Simulation summary

| formula | symmetry | case | theory | remark | computed bandgap [eV] |
|---|---|---|---|---|---|
| ZrScRh₁₀ | #12 | under uniaxial strain of -2.25% in the [100] direction, other dimensions fixed | DFT-HSE06 | - | 0.00 |
| TbWB4 | Pbam | - | DFT-HSE06 | 4f levels left out | 0.37 |
| MgNbIrZn | #216 | - | DFT-HSE06 | - | 1.29 |
| In2Ga2Hf5O16 | C2/m | - | DFT-HSE06 | - | 5.00 |